Calculated properties

Q: What does r2SCAN+rVV10 give for amorphous In67Al33 oxide (remark: a learned potential made the glass; this method failed its lab check; its conductivities tend to be low)?
A: The vibrational thermal conductivity at 600 K in the Allen–Feldman model is 0.895 W/(m K).

Task: estimate the r2SCAN+rVV10 result for amorphous Si$_{0.44}$Se$_{0.26}$Ge$_{0.16}$Te$_{0.14}$ (remark: a learned potential made the glass; this method failed its lab check; its conductivities tend to be low).
Answer: vibrational thermal conductivity at 600 K in the Allen–Feldman model 0.209 W/(m K)

Task: estimate the r2SCAN+rVV10 result for amorphous Te$_{0.51}$Se$_{0.26}$Si$_{0.23}$ (remark: a learned potential made the glass; this method failed its lab check; its conductivities tend to be low).
Answer: vibrational thermal conductivity at 600 K in the Allen–Feldman model 0.117 W/(m K)

Q: What does r2SCAN+rVV10 give for a-TaHfO<sub>x</sub> (Ta:Hf = 71:29) (remark: a learned potential made the glass; this method failed its lab check; its conductivities tend to be low)?
A: The vibrational thermal conductivity at 600 K in the Allen–Feldman model is 0.842 W/(m K).

Task: estimate the r2SCAN+rVV10 result for amorphous hafnium aluminum oxynitride (Hf$_{0.51}$Al$_{0.49}$O$_{1.411}$N$_{0.23}$) (remark: a learned potential made the glass; this method failed its lab check; its conductivities tend to be low).
Answer: vibrational thermal conductivity at 100 K in the Allen–Feldman model 0.368 W/(m K), vibrational thermal conductivity at 150 K in the Allen–Feldman model 0.547 W/(m K), vibrational thermal conductivity at 200 K in the Allen–Feldman model 0.694 W/(m K), vibrational thermal conductivity at 250 K in the Allen–Feldman model 0.806 W/(m K), vibrational thermal conductivity at 400 K in the Allen–Feldman model 0.998 W/(m K) and vibrational thermal conductivity at 500 K in the Allen–Feldman model 1.06 W/(m K)

Q: What does r2SCAN+rVV10 give for amorphous Si$_{0.85}$Y$_{0.15}$O$_x$ (remark: a learned potential made the glass; this method failed its lab check; its conductivities tend to be low)?
A: The vibrational thermal conductivity at 100 K in the Allen–Feldman model is 0.429 W/(m K), the vibrational thermal conductivity at 150 K in the Allen–Feldman model is 0.588 W/(m K), the vibrational thermal conductivity at 200 K in the Allen–Feldman model is 0.698 W/(m K), the vibrational thermal conductivity at 250 K in the Allen–Feldman model is 0.778 W/(m K), the vibrational thermal conductivity at 400 K in the Allen–Feldman model is 0.923 W/(m K) and the vibrational thermal conductivity at 500 K in the Allen–Feldman model is 0.977 W/(m K).

Task: estimate the r2SCAN+rVV10 result for amorphous Si$_{0.35}$Ti$_{0.07}$Te$_{0.58}$O$_x$ (remark: a learned potential made the glass; this method failed its lab check; its conductivities tend to be low).
Answer: vibrational thermal conductivity at 100 K in the Allen–Feldman model 0.322 W/(m K), vibrational thermal conductivity at 150 K in the Allen–Feldman model 0.416 W/(m K), vibrational thermal conductivity at 200 K in the Allen–Feldman model 0.479 W/(m K), vibrational thermal conductivity at 250 K in the Allen–Feldman model 0.524 W/(m K), vibrational thermal conductivity at 400 K in the Allen–Feldman model 0.602 W/(m K) and vibrational thermal conductivity at 500 K in the Allen–Feldman model 0.629 W/(m K)

Task: estimate the r2SCAN+rVV10 result for amorphous Si67La19Ti14 oxide (remark: a learned potential made the glass; this method failed its lab check; its conductivities tend to be low).
Answer: vibrational thermal conductivity at 100 K in the Allen–Feldman model 0.374 W/(m K), vibrational thermal conductivity at 150 K in the Allen–Feldman model 0.502 W/(m K), vibrational thermal conductivity at 200 K in the Allen–Feldman model 0.590 W/(m K), vibrational thermal conductivity at 250 K in the Allen–Feldman model 0.655 W/(m K), vibrational thermal conductivity at 400 K in the Allen–Feldman model 0.770 W/(m K) and vibrational thermal conductivity at 500 K in the Allen–Feldman model 0.813 W/(m K)

Q: What does r2SCAN+rVV10 give for amorphous antimony-tellurium-selenium (20 at.% Sb, 20 at.% Te and 60 at.% Se) (remark: a learned potential made the glass; this method failed its lab check; its conductivities tend to be low)?
A: The vibrational thermal conductivity at 600 K in the Allen–Feldman model is 0.160 W/(m K).

Task: estimate the r2SCAN+rVV10 result for amorphous Ta$_{0.75}$Ba$_{0.13}$Ge$_{0.12}$O$_{2.25}$ (remark: a learned potential made the glass; this method failed its lab check; its conductivities tend to be low).
Answer: vibrational thermal conductivity at 100 K in the Allen–Feldman model 0.327 W/(m K), vibrational thermal conductivity at 150 K in the Allen–Feldman model 0.430 W/(m K), vibrational thermal conductivity at 200 K in the Allen–Feldman model 0.504 W/(m K), vibrational thermal conductivity at 250 K in the Allen–Feldman model 0.558 W/(m K), vibrational thermal conductivity at 400 K in the Allen–Feldman model 0.651 W/(m K) and vibrational thermal conductivity at 500 K in the Allen–Feldman model 0.682 W/(m K)

Q: What does r2SCAN+rVV10 give for amorphous Si$_{0.27}$Al$_{0.21}$Te$_{0.52}$O$_{1.89}$ (remark: a learned potential made the glass; this method failed its lab check; its conductivities tend to be low)?
A: The vibrational thermal conductivity at 600 K in the Allen–Feldman model is 0.616 W/(m K).

Q: What does r2SCAN+rVV10 give for amorphous Si46Sn15Te39 (remark: a learned potential made the glass; this method failed its lab check; its conductivities tend to be low)?
A: The vibrational thermal conductivity at 600 K in the Allen–Feldman model is 0.164 W/(m K).

Q: What does r2SCAN+rVV10 give for amorphous La$_{0.59}$Si$_{0.3}$Al$_{0.11}$O$_{1.65}$ (remark: a learned potential made the glass; this method failed its lab check; its conductivities tend to be low)?
A: The vibrational thermal conductivity at 600 K in the Allen–Feldman model is 0.729 W/(m K).

Task: estimate the r2SCAN+rVV10 result for amorphous indium gallium tin oxide (Ga/(In+Ga+Sn) = 0.24, Sn/(In+Ga+Sn) = 0.1) (remark: a learned potential made the glass; this method failed its lab check; its conductivities tend to be low).
Answer: vibrational thermal conductivity at 100 K in the Allen–Feldman model 0.454 W/(m K), vibrational thermal conductivity at 150 K in the Allen–Feldman model 0.599 W/(m K), vibrational thermal conductivity at 200 K in the Allen–Feldman model 0.698 W/(m K), vibrational thermal conductivity at 250 K in the Allen–Feldman model 0.766 W/(m K), vibrational thermal conductivity at 400 K in the Allen–Feldman model 0.870 W/(m K) and vibrational thermal conductivity at 500 K in the Allen–Feldman model 0.900 W/(m K)

Task: estimate the r2SCAN+rVV10 result for amorphous Ge10Te83S7 (remark: a learned potential made the glass; this method failed its lab check; its conductivities tend to be low).
Answer: vibrational thermal conductivity at 100 K in the Allen–Feldman model 0.124 W/(m K), vibrational thermal conductivity at 150 K in the Allen–Feldman model 0.128 W/(m K), vibrational thermal conductivity at 200 K in the Allen–Feldman model 0.130 W/(m K), vibrational thermal conductivity at 250 K in the Allen–Feldman model 0.131 W/(m K), vibrational thermal conductivity at 400 K in the Allen–Feldman model 0.132 W/(m K) and vibrational thermal conductivity at 500 K in the Allen–Feldman model 0.132 W/(m K)

Task: estimate the r2SCAN+rVV10 result for amorphous Sn$_{0.29}$In$_{0.28}$Al$_{0.25}$Zn$_{0.18}$O$_{1.55}$ (remark: a learned potential made the glass; this method failed its lab check; its conductivities tend to be low).
Answer: vibrational thermal conductivity at 100 K in the Allen–Feldman model 0.429 W/(m K), vibrational thermal conductivity at 150 K in the Allen–Feldman model 0.574 W/(m K), vibrational thermal conductivity at 200 K in the Allen–Feldman model 0.677 W/(m K), vibrational thermal conductivity at 250 K in the Allen–Feldman model 0.751 W/(m K), vibrational thermal conductivity at 400 K in the Allen–Feldman model 0.868 W/(m K) and vibrational thermal conductivity at 500 K in the Allen–Feldman model 0.905 W/(m K)

Task: estimate the r2SCAN+rVV10 result for amorphous Si$_{0.61}$Li$_{0.25}$B$_{0.14}$O$_{1.55}$ (remark: a learned potential made the glass; this method failed its lab check; its conductivities tend to be low).
Answer: vibrational thermal conductivity at 600 K in the Allen–Feldman model 1.11 W/(m K)

Task: estimate the r2SCAN+rVV10 result for amorphous Sn71Mg29 oxide (remark: a learned potential made the glass; this method failed its lab check; its conductivities tend to be low).
Answer: vibrational thermal conductivity at 600 K in the Allen–Feldman model 0.980 W/(m K)

Task: estimate the r2SCAN+rVV10 result for amorphous Ge$_{0.44}$Te$_{0.35}$Ag$_{0.21}$ (remark: a learned potential made the glass; this method failed its lab check; its conductivities tend to be low).
Answer: vibrational thermal conductivity at 600 K in the Allen–Feldman model 0.197 W/(m K)

Task: estimate the r2SCAN+rVV10 result for amorphous Ge24Se54Te22 (remark: a learned potential made the glass; this method failed its lab check; its conductivities tend to be low).
Answer: vibrational thermal conductivity at 600 K in the Allen–Feldman model 0.134 W/(m K)

Q: What does r2SCAN+rVV10 give for amorphous Si$_{0.59}$P$_{0.27}$Al$_{0.14}$O$_{2.06}$ (remark: a learned potential made the glass; this method failed its lab check; its conductivities tend to be low)?
A: The vibrational thermal conductivity at 600 K in the Allen–Feldman model is 1.03 W/(m K).

Task: estimate the r2SCAN+rVV10 result for amorphous Hf$_{0.6}$Zr$_{0.33}$Sr$_{0.07}$O$_{1.93}$ (remark: a learned potential made the glass; this method failed its lab check; its conductivities tend to be low).
Answer: vibrational thermal conductivity at 600 K in the Allen–Feldman model 0.991 W/(m K)

Task: estimate the r2SCAN+rVV10 result for amorphous Nb$_{0.53}$Ba$_{0.27}$Si$_{0.2}$O$_2$ (remark: a learned potential made the glass; this method failed its lab check; its conductivities tend to be low).
Answer: vibrational thermal conductivity at 600 K in the Allen–Feldman model 0.653 W/(m K)

Task: estimate the r2SCAN+rVV10 result for amorphous Hf$_{0.68}$Si$_{0.21}$La$_{0.11}$O$_{1.94}$ (remark: a learned potential made the glass; this method failed its lab check; its conductivities tend to be low).
Answer: vibrational thermal conductivity at 100 K in the Allen–Feldman model 0.366 W/(m K), vibrational thermal conductivity at 150 K in the Allen–Feldman model 0.498 W/(m K), vibrational thermal conductivity at 200 K in the Allen–Feldman model 0.597 W/(m K), vibrational thermal conductivity at 250 K in the Allen–Feldman model 0.670 W/(m K), vibrational thermal conductivity at 400 K in the Allen–Feldman model 0.790 W/(m K) and vibrational thermal conductivity at 500 K in the Allen–Feldman model 0.828 W/(m K)